Simulation summary

| Crystal | Symmetry | Case | Functional | Remark | Result |
|---|---|---|---|---|---|
| C2H8CdN4O8Re2S2 | P21/c | - | r²SCAN+rVV10 | - | energy above hull 103 meV/atom; cohesive energy 4.56 eV/atom; density 3.83 g/cm³; formation energy with spin-orbit coupling -0.866 eV/atom |
| anti-ThCr2Si2-type Gd2BiO2(001)/tetragonal BaSrTi2O6(110) [perovskite (100)] | - | - | r²SCAN+rVV10 | this method failed a lab check: work of separation | work of separation 3.08 J/m² |
| KHC4O4F2 | Pbcm | - | r²SCAN+rVV10 | - | gap slope with pressure -79.0 meV/GPa; calculated gap slope with log volume 1.94 eV; calculated least direct gap slope with log volume 1.81 eV; hydrostatic bulk modulus 24.5 GPa |
| InAs(001)/CoIn2 interface | - | - | DFT-r2SCAN | - | interface energy 0.27 J/m² |
| CrNb3(PO4)6 | R3 | - | r²SCAN+U | - | energy above hull 0.0 meV/atom; density 3.14 g/cm³ |
| YbRh3B2 | P6/mmm | - | DFT-r2SCAN | - | width of hyperbolic range 0.00 eV; mean interband ε2 from 800 to 2500 nm 29 |
| SrHgSi | P63/mmc | - | vdW-DF-cx | - | lowest optical phonon at the zone centre (negative if imaginary) 39.26 cm⁻¹ |
| La6RhSe3S2 | C2/m | - | r²SCAN+rVV10 | - | elastic constant (C11) 123 GPa; elastic constant (C12) 42.7 GPa; elastic constant (C13) 49.6 GPa; elastic constant (C22) 124 GPa; elastic constant (C23) 69.1 GPa; elastic constant (C33) 113 GPa |
| Ti2FePdSb2 | I-42d | 121Sb Mössbauer spectrum | DFT-r2SCAN | - | isomer shift against InSb (Sb) 2.68 mm/s; quadrupole coupling (Sb) 1.88 mm/s; field gradient Vzz (Sb) -4.29 ×10²¹ V/m²; field gradient's asymmetry (Sb) 0.91 |
| Ca2Zr7O16 | C2/m | - | DFT-r2SCAN | - | density 5.08 g/cm³; energy above competing phases 70 meV/atom; cohesive energy 7.19 eV/atom |
| SrSc2Mg9 | R-3m | - | DFT-r2SCAN | - | electrons per atom (filled shells, Sc 3d) 1.9; band centre from the Fermi level (filled shells, Sc 3d) -0.81 eV |
| Na2MgIn7 | P-4m2 | (110) surface | DFT-r2SCAN | - | work function 3.62 eV |